Simulation summary

Within r²SCAN, Sc3As (No. 63) is found to have a largest sphere-integrated spin magnetisation of 0.33 μ_B and an energy of the lowest competing magnetic order relative to the lowest altermagnetic order of -11 meV per magnetic atom. Within r2SCAN+U+rVV10, Tl2Ni(H2P2O7)2·2H2O (No. 2) is found to have a per-atom electron population of the occupied Tl(6s) states of 1.9, a barycentre of the filled part of the Tl 6s band referenced to the valence band edge Ev of -2.06 eV, a per-atom electron population of the occupied Tl(6p) states of 0.4, a barycentre of the filled part of the Tl 6p band referenced to the valence band edge Ev of -3.32 eV, a per-atom electron population of the occupied Ni(3d) states of 8.2 and a barycentre of the filled part of the Ni 3d band referenced to the valence band edge Ev of -1.76 eV. Within r²SCAN, CeAsSe (Pnma) is found to have a reflectance at 450 nm of 40 %, a reflectance at 550 nm of 43 %, a reflectance at 633 nm of 39 % and a reflectance at 650 nm of 38 %. As measured, TiSeTe (CdI2 type, P-3m1) has a density of 5.79 g/cm³ (X-ray diffraction). TiSeTe (No. 156) was studied in rev-vdW-DF2, where its D_calc equals 5.787 g/cm^3, its mean nearest-neighbour (NN) spacing equals 2.622 Å, its cell parameter a equals 3.631 Å, its c-axis length equals 6.396 Å and its average distance from the Ti site to its 6 nearest neighbors equals 2.665 Å. F interstitial at the NiSi0.5Ge0.5/Si0.5Ge0.5 interface with NiSi0.5Ge0.5(010) ∥ Si0.5Ge0.5(001) (1.62×10¹⁴ per cm²) was studied in r²SCAN (remark: another sort of site lies lower; a nearly equal site gives another shift; a lone dopant may differ; an idealized interface; this method failed its lab check), where its interstitial energy in the Si0.5Ge0.5 interior with respect to the main interface site equals 1.15 eV, its energy of the interstitial configuration at the interface, measured from the primary interface site equals 0.00 eV, its energy on the Si site in the first atomic layer of NiSi0.5Ge0.5 relative to the main interface site equals -0.08 eV, its interstitial energy in the NiSi0.5Ge0.5 interior with respect to the main interface site equals 2.14 eV and its ΔE (substituting for Ni in bulk NiSi0.5Ge0.5, relative to the main interface site) equals 1.38 eV. BaSrRhSn (R3m) was studied in GGA-PBEsol, where its electronic density of states near the Fermi level (within about 0.2 eV) equals 1.058 states/eV per atom and its Fermi velocity averaged over the Fermi surface equals 2.911 10⁵ m/s. Within rev-vdW-DF2, ordered Mo0.25W0.75S2 (No. 44) (-1% uniaxial strain along [100]) (remark: doubtful) is found to have an electron effective mass m* of 0.56 mₑ. Within r²SCAN, Ag4Hf (No. 87) is found to have a G-modulus of 39.9 GPa, a tensile modulus of 108 GPa, a Poisson's ratio σ of 0.35, a D_calc of 11.4 g/cm^3, a bulk modulus under hydrostatic loading of 121 GPa and an AU of 3.2. Within r²SCAN, Zr4GeC2Sb (No. 187) is found to have an imaginary part of the interband dielectric function at 3 eV of 13 and an imaginary part of the interband dielectric function at 5 eV of 9.0. A neutral O vacancy (site 3 of 3) in Ba2LaNbO6 (P21/c) (40-atom cell) was studied in HSE (remark: doubtful: the moment doesn't fit the electron count, so bands are partly filled on this k-mesh), where its calculated largest energy gap near the Fermi level equals 3.253 eV, its calculated ε(lowest unoccupied) − ε(highest occupied) equals 0.000 eV, its net spin magnetic moment per cell equals 1 μ_B and its maximum local spin moment equals 0.069 μ_B. Within r2SCAN+rVV10, PaRb2I5Cl (No. 107) is found to have a barycentre of the filled part of the I 5p band referenced to the valence band edge Ev of -2.81 eV, a per-atom electron population of the occupied Cl(3p) states of 5.3 and a barycentre of the filled part of the Cl 3p band referenced to the valence band edge Ev of -4.13 eV. CoNiGeO4 (No. 74) was studied in r2SCAN+U and HSE06, where its clamped-ion dielectric permittivity ε(∞) equals 4.10, its ε0 − ε∞ equals 4.88, its index of refraction equals 2.03, its birefringence equals 0.009, its normal-incidence reflectance below the band gap equals 0.115 and its high-frequency polarizability α∞ equals 8.64 Å³ per formula unit. Within r²SCAN, InPd2O4 (No. 88) is found to have a C16 of 22.9 GPa. Within dielectric-dependent PBE0, the Ge/a-P0.9Hf0.1O2.45 interface (remark: a learned potential made the glass; this method failed its lab check) is found to have a calculated insulator band gap of 9.157 eV. A Hg vacancy in PbHgP14 (No. 62) (in the growth that favours it most) was studied in r2SCAN with HSE06 band edges (remark: further charges may be stable), where its defect formation energy at the valence band maximum (q = 0) equals 0.98 eV, its defect formation energy at the valence band maximum (q = -1) equals 1.95 eV and its defect formation energy at the valence band maximum (q = -2) equals 2.83 eV. Within PET-OMat-S (machine-learned potential), ZnNa2SiTe4 (No. 82) (remark: without LO-TO splitting) is found to have a highest optical phonon frequency at Γ of 339 cm^-1. IrScSe3 (No. 33) was studied in r2SCAN+rVV10, where its atomic volume equals 19.9 Å3/atom. ZnCsP (No. 187) was studied in LAK, where its calculated smallest direct gap equals 1.169 eV. Within r²SCAN, CuCaSi2 (No. 63) is found to have a 3d-projected local density of states at the Fermi level per eV per calcium atom of 0.25, a 3d-projected local density of states at the Fermi level per eV per copper atom of 0.10 and a 3p-projected local density of states at the Fermi level per eV per silicon atom of 0.26. Within r²SCAN, AlGa3Pd2Sc2 (No. 8) is found to have a product of resistivity and electron mean free path along the least favourable axis of 19.9 ×10⁻¹⁶ Ω m². A neutral Mg vacancy in AlScYMg (No. 216) (32-atom cell, from the pure elements) was studied in GGA-PBEsol, where its formation enthalpy equals 0.88 eV. MgCrPt6 (P4/mmm) was studied in r²SCAN, where its logarithmic derivative of the magnetic moment with respect to volume equals 0.76 and its bulk modulus under hydrostatic loading equals 220 GPa. Within TM, PtSn2Zr2S10 (No. 164) (remark: doubtful: it includes the strain energy of another functional's geometry) is found to have a formation enthalpy of -0.97 eV per atom. Ta2Sr3O7 (No. 139) was studied in r²SCAN, where its plasma energy equals 3.60 eV, its Fermi-surface rms average of vF equals 5.86 ×10⁵ m/s, its ρλ equals 23.0 ×10⁻¹⁶ Ω m², its minimum plasma frequency equals 0.93 eV, its largest principal value of ωp equals 4.35 eV and its product of resistivity and electron mean free path along the most favourable axis equals 15.7 ×10⁻¹⁶ Ω m².